Calculated properties

| compound | space group | system | functional | remark | result | measured |
|---|---|---|---|---|---|---|
| white tin (tin) | - | - | DFT-r2SCAN | - | resistivity ρ at 300 K 11.0 uOhm cm | resistivity 11.5 μΩ cm (β (white tin), tetragonal, 293 K) |
| NiAs-type SnCu | - | - | DFT-PBEsol | - | lattice parameter along the a axis 4.115 Å; lattice constant c 4.991 Å; mass per unit volume 8.270 g/cm3; average nearest-neighbor distance 2.590 Å; shortest interatomic distance 2.496 Å | a = 4.198, c = 5.096 Å (NiAs type, 298 K) |
| LuYBi2 | R-3m, no. 166 | - | DFT-r2SCAN | - | mass per unit volume 9.22 g/cm3; signed distance to the hull of all other phases (positive above) 1 meV/atom; cohesive energy 4.27 eV atom⁻¹; DOS(EF) 0.11 per eV per atom | - |
| CsBiP2S6 | Pc, no. 7 | - | r²SCAN+rVV10 | - | mass per unit volume 3.70 g/cm3; signed distance to the hull of all other phases (positive above) 55 meV/atom; cohesive energy 3.48 eV atom⁻¹ | - |
| NaYSi2O6 | P21/c, no. 14 | - | DFT-r2SCAN | - | magnetic moment 0.00 μ_B/atom | - |
| SrCa2Hg2 | I4/mmm, no. 139 | - | DFT-PBEsol | - | enthalpy of formation -0.50 eV atom⁻¹ | - |
| AgScSe2 | R-3m, no. 166 | - | DFT-r2SCAN | - | computed band gap 1.20 eV | - |
| Cu3Au-type PtCu3 | - | at 9 GPa | PW91 | - | cell volume per atom 12.3 Å^3/atom | - |
| ordered Mg0.5Cd0.5Se | P3m1, no. 156 | - | DFT-PBEsol | without LO-TO splitting | highest phonon wavenumber at q = 0 (without LO–TO splitting) 297 cm⁻¹ | - |
| Zr3RhO | Cmcm, no. 63 | - | DFT-PBEsol | - | mass per unit volume 7.99 g/cm3; DOS(EF) 0.49 per eV per atom | - |
| AgMoF8 | P4/n, no. 85 | - | r²SCAN+U | - | cell volume per atom 13.1 Å^3/atom | - |
| O1-lithium titanium disulfide | - | - | DFT-PBEsol | - | lattice parameter along the a axis 3.383 Å; lattice constant c 6.156 Å; mass per unit volume 3.237 g/cm3; average nearest-neighbor distance 2.465 Å; distance from lithium to the closest atom in its first coordination shell 2.532 Å; first-shell Li bond distance (max.) 2.532 Å | a = 3.435, c = 6.18 Å (filled CdI2 type) |
| 3C-silicon carbide | F-43m, no. 216 | +2.4% uniaxial strain along [110] | DFT (LDA) | doubtful: differences from other cells or methods may come from unequal k-meshes, smearings or other settings | electron effective mass 0.30 m_e | unstrained SiC (cubic, F-43m): electron mass 0.345 m_e (average mass at X valley) |
| PbGeSeTe | R3m | - | DFT-HSE06 | - | computed minimum direct band gap 0.797 eV | - |
| FeNbI4F2 | C2/m, no. 12 | - | DFT-r2SCAN | - | largest atomic magnetic moment 3.39 Bohr magnetons; net magnetization 0.00 T; lowest energy among non-FM spin configurations, referenced to FM -9 meV per magnetic atom | - |
| hexagonal silver oxide | P-3m1, no. 164 | - | LDA (VWN) | - | near-Fermi-level density of states (DOS, window half-width ≈ 0.2 eV) 0.613 states/eV per atom; Fermi-surface average of vF 3.920 10⁵ m/s | - |
| BGGSe (BaGa2GeSe6) | P1, no. 1 | neutral selenium vacancy defect (VSe), Se-rich | r²SCAN+rVV10 | - | E_f 1.59 eV | - |
| RbFeZnAs2 | I-4m2, no. 119 | - | DFT-r2SCAN | - | electron density-of-states effective mass 1.17 m_e; electron effective mass in the lightest direction 1.11 m_e; heaviest principal electron mass 1.81 m_e; energy separation to the next conduction band at the CBM 0.24 eV; hole DOS mass 0.54 m_e; mh* along the lightest direction 0.44 m_e | - |
| Mg3Hf2O7 | Cmc21, no. 36 | +3% biaxial strain in the (001) plane | DFT-r2SCAN | - | direction-averaged hole mass mh (harmonic mean) 0.930 m_e; strain energy Es 17.36 meV/atom; average in-plane stress (tensile positive) 8.101 GPa | - |
| Ba2V3O9 | P21 | - | r²SCAN+U | - | mass per unit volume 4.54 g/cm3; signed distance to the hull of all other phases (positive above) -1 meV/atom | - |
| ScCuAl | Cmcm | - | DFT-r2SCAN | - | magnetic moment 0.00 μ_B/atom | - |
| Bi2O2Se | I4/mmm | +2.25% biaxial strain in the (001) plane, other dimensions held | DFT-PBEsol | - | average nearest-neighbor distance 2.536 Å; distance from bismuth to the closest atom in its first coordination shell 2.338 Å; first-shell Bi bond distance (max.) 2.338 Å | - |
| MgBeC4 | P42/nnm, no. 134 | - | DFT-HSE06 | - | computed minimum vertical gap between the valence and conduction bands 4.99 eV | - |
| BeHgZnTe3 | P3m1 | - | DFT (LDA) | - | direction-averaged hole mass mh (harmonic mean) 0.134 m_e | - |